Simulation summary

r²SCAN run on Rb3Sc2F9 (R-3c, no. 167) finished: distance to the convex hull = 35 meV per atom, cohesive energy Ec = 5.05 eV/atom, ρ = 3.67 g/cm^3
r²SCAN run on AgAl5Se8 (C2) finished: distance to the convex hull = 9 meV per atom, cohesive energy Ec = 3.85 eV/atom, ρ = 4.17 g/cm^3
r2SCAN+U run on CsPuF4 (Pnma, no. 62) finished: distance to the convex hull = 13 meV per atom, ρ = 7.12 g/cm^3
r2SCAN+U run on Li4FeAsO6 (C2, no. 5) finished: distance to the convex hull = 72 meV per atom, ρ = 4.08 g/cm^3
r²SCAN run on praseodymium oxybromide (P4/nmm, no. 129) (remark: 4f levels left out) finished: distance to the convex hull = 0.0 meV per atom, ρ = 6.06 g/cm^3
r2SCAN+U+rVV10 run on V2OBr3 (P21/m, no. 11) finished: distance to the convex hull = 142 meV per atom, ρ = 4.45 g/cm^3
r²SCAN run on Rb3GeF7 (R-3m) finished: distance to the convex hull = 26 meV per atom, cohesive energy Ec = 4.07 eV/atom, ρ = 3.80 g/cm^3
r2SCAN+U run on Li2PuF6 (P-31m) finished: distance to the convex hull = 0.0 meV per atom, ρ = 5.78 g/cm^3
r2SCAN+rVV10 run on PSe (C2/m, no. 12) finished: distance to the convex hull = 61 meV per atom, cohesive energy Ec = 3.14 eV/atom, ρ = 3.63 g/cm^3
r2SCAN+U run on Sr2Cu3O4Br2 (I4/mmm, no. 139) finished: distance to the convex hull = 4 meV per atom, ρ = 4.85 g/cm^3
r2SCAN+U run on K2Fe(TeO4)2·2H2O (P-1) finished: distance to the convex hull = 98 meV per atom, ρ = 3.54 g/cm^3, formation enthalpy with spin-orbit coupling = -1.319 eV/atom
r2SCAN+rVV10 run on Rb2HgNpCl6 (R-3, no. 148) finished: distance to the convex hull = 103 meV per atom, cohesive energy Ec = 3.53 eV/atom, ρ = 4.07 g/cm^3, formation enthalpy with spin-orbit coupling = -2.002 eV/atom
r²SCAN run on Sr2Pb2HoCu3O8 (P21/c, no. 14) (remark: 4f levels left out) finished: distance to the convex hull = 7 meV per atom, ρ = 7.81 g/cm^3, total magnetization excluding 4f moments = 0.00 μB per formula unit, formation enthalpy with spin-orbit coupling = -1.916 eV/atom
r2SCAN+rVV10 run on KNaHgI4 (P21/m, no. 11) finished: distance to the convex hull = 38 meV per atom, cohesive energy Ec = 2.24 eV/atom, ρ = 4.65 g/cm^3, formation enthalpy with spin-orbit coupling = -1.005 eV/atom
r²SCAN run on potassium scandium tungstate (C2/c, no. 15) finished: distance to the convex hull = 0.0 meV per atom, cohesive energy Ec = 6.34 eV/atom, ρ = 6.49 g/cm^3, formation enthalpy with spin-orbit coupling = -2.706 eV/atom
r2SCAN+U run on ZnMnF4 (Pnc2, no. 30) finished: distance to the convex hull = 5 meV per atom, ρ = 4.48 g/cm^3